Calculated properties

1. CaCoGe2O6 (space group C2/c), at 300 K: r²SCAN+U median free path (heat carriers) 24 nm, median speed (heat carriers) 3.1 km/s, median lifetime (heat carriers) 7.4 ps
2. orthorhombic BaMgSnSb2 (space group Cmc21), at 300 K: r²SCAN+rVV10 median free path (heat carriers) 22 nm, median speed (heat carriers) 1.6 km/s, median lifetime (heat carriers) 11 ps
3. triclinic VCl3 (space group P-1), at 600 K: r²SCAN+U+rVV10 median free path (heat carriers) 11 nm, median speed (heat carriers) 2.5 km/s, median lifetime (heat carriers) 3.7 ps
4. tetragonal MgMnInO4 (space group P4122), at 300 K: r²SCAN+U median free path (heat carriers) 100 nm, median speed (heat carriers) 3.5 km/s, median lifetime (heat carriers) 24 ps
5. orthorhombic GaAlN2 (space group Pmc21), at 300 K: r2SCAN median free path (heat carriers) 660 nm, median speed (heat carriers) 4.7 km/s, median lifetime (heat carriers) 120 ps
6. monoclinic YAgW2O8 (space group C2/m), at 300 K: r2SCAN median free path (heat carriers) 3.6 nm, median speed (heat carriers) 1.7 km/s, median lifetime (heat carriers) 2.6 ps
7. monoclinic NaP2 (space group C2/m), at 600 K: r2SCAN median free path (heat carriers) 2.6 nm, median speed (heat carriers) 2.7 km/s, median lifetime (heat carriers) 0.98 ps
8. triclinic La2CrO2Se2 (space group P-1), at 300 K: r2SCAN median free path (heat carriers) 14 nm, median speed (heat carriers) 2.2 km/s, median lifetime (heat carriers) 6.5 ps
9. type-I clathrate Si, at 300 K: r2SCAN median free path (heat carriers) 860 nm, median speed (heat carriers) 4.5 km/s, median lifetime (heat carriers) 160 ps
10. MnGa2O4 (space group I-4), at 600 K: r²SCAN+U median free path (heat carriers) 30 nm, median speed (heat carriers) 2.9 km/s, median lifetime (heat carriers) 9.1 ps
11. trigonal Ag2FeAlO4 (space group P-3m1), at 300 K: r²SCAN+U median free path (heat carriers) 48 nm, median speed (heat carriers) 3.8 km/s, median lifetime (heat carriers) 13 ps
12. monoclinic ZrMoO4 (space group C2/m), at 300 K: r²SCAN+U median free path (heat carriers) 37 nm, median speed (heat carriers) 3.9 km/s, median lifetime (heat carriers) 8.0 ps
13. cubic Ti7VN8 (space group Fm-3m), at 300 K: r2SCAN median free path (heat carriers) 300 nm, median speed (heat carriers) 5.2 km/s, median lifetime (heat carriers) 44 ps
14. GaGeTe (space group R-3m), at 300 K: r²SCAN+rVV10 median free path (heat carriers) 110 nm, median speed (heat carriers) 1.9 km/s, median lifetime (heat carriers) 55 ps
15. Ba2MnSi2O7 (space group P-421m), at 300 K: r²SCAN+U median free path (heat carriers) 41 nm, median speed (heat carriers) 2.5 km/s, median lifetime (heat carriers) 17 ps
16. tetragonal BaSrCa2Sb2O (space group I4mm), at 600 K: r²SCAN+rVV10 median free path (heat carriers) 16 nm, median speed (heat carriers) 2.4 km/s, median lifetime (heat carriers) 7.2 ps
17. monoclinic Nd2SiO5 (space group P21/c), at 600 K: r2SCAN median free path (heat carriers) 14 nm, median speed (heat carriers) 3.0 km/s, median lifetime (heat carriers) 3.7 ps
18. trigonal Tb2O2S (space group P-3m1), at 300 K: r2SCAN median free path (heat carriers) 62 nm, median speed (heat carriers) 2.6 km/s, median lifetime (heat carriers) 23 ps
19. trigonal BiFeSbO6 (space group P-3), at 600 K: r²SCAN+U median free path (heat carriers) 32 nm, median speed (heat carriers) 2.8 km/s, median lifetime (heat carriers) 8.8 ps
20. rhombohedral Y4AgBiS8 (space group R3m), at 600 K: r²SCAN+rVV10 median free path (heat carriers) 23 nm, median speed (heat carriers) 1.8 km/s, median lifetime (heat carriers) 8.7 ps
21. trigonal BaPtV2O8 (space group P-3), at 300 K: r2SCAN median free path (heat carriers) 14 nm, median speed (heat carriers) 2.1 km/s, median lifetime (heat carriers) 6.3 ps
22. hexagonal BaAs (space group P-62m), at 300 K: r²SCAN+rVV10 median free path (heat carriers) 23 nm, median speed (heat carriers) 1.8 km/s, median lifetime (heat carriers) 11 ps
23. rhombohedral Cd5TeS4 (space group R3m), at 300 K: r²SCAN+rVV10 median free path (heat carriers) 28 nm, median speed (heat carriers) 1.5 km/s, median lifetime (heat carriers) 19 ps
24. tetragonal BaMgBiF (space group P4/nmm), at 600 K: r²SCAN+rVV10 median free path (heat carriers) 11 nm, median speed (heat carriers) 1.7 km/s, median lifetime (heat carriers) 6.7 ps